First-principles data

With r2SCAN, we obtain for YRhIrGa$_{2}$ [I$\bar{4}$m2, no. 119] a mean Bader basin volume (Y) of 15.5 Å³, a mean Bader basin volume (Rh) of 19.7 Å³, a mean Bader basin volume (Ir) of 23.0 Å³ and a mean Bader basin volume (Ga) of 15.1 Å³. Calculations on a scandium–scandium defect pair ($\mathrm{Sc_{Hf}}$–$\mathrm{Sc_{Hf}}$) in ferroelectric orthorhombic hafnium(IV) oxide with PBE0 (remark: the host may rearrange around Sc_Hf–Sc_Hf(+1); the host may rearrange around Sc_Hf(+1)) yield a binding energy (positive if they attract) (Sc_Hf(0) + Sc_Hf(+1) → Sc_Hf–Sc_Hf(+1)) of 1.06 eV. With r2SCAN, we obtain for GdAg$_{6}$O$_{8}$Cl [Fm$\bar{3}$m, no. 225] a site moments (Gd) of 6.89 μB. With r2SCAN, we obtain for Y$_{2}$IrPt$_{3}$Ga$_{4}$ [P$\bar{4}$m2, no. 115] a reflectance (450 nm) of 47 %, a reflectance (550 nm) of 53 %, a reflectance (633 nm) of 52 % and a reflectance (650 nm) of 54 %. With HSE06, we obtain for MgHgSi$_{2}$As$_{4}$ [I$\bar{4}$, no. 82] a calculated least direct gap of 1.49 eV, a calculated band gap with spin-orbit coupling of 1.42 eV and a calculated least direct gap with spin-orbit coupling of 1.42 eV. Calculations on the (100) surface of ScRhAu2 [I4/mmm] (3.9 Å film) with r2SCAN yield a surface energy of 1.51 J/m2. Calculations on the cubic PbTiO$_{3}$(110)/cubic GaN(110) heterojunction with r2SCAN+rVV10 with HSE06 band edges yield a valence offset (film less substrate) of -0.55 eV and a conduction offset (film less substrate) of -0.85 eV. With r2SCAN, we obtain for Y3Ru2Rh [Cmmm] a plasma frequency of 5.62 eV, a rms Fermi velocity of 6.78 ×10⁵ m/s, a resistivity times mean free path of 11.0 ×10⁻¹⁶ Ω m², a lowest plasma frequency of 5.49 eV, a highest plasma frequency of 5.83 eV and a resistivity times mean free path along best axis of 9.89 ×10⁻¹⁶ Ω m².